formula & symmetry & method & volume of the unit cell (Z = 2) [Å³] & volume per atom [Å³] \\
\hline
orthorhombic Pd$_6$Au$_3$In$_2$Sb & Immm & PET-MAD-S 1.6 (machine-learned potential) & 405.7 & 16.91 \\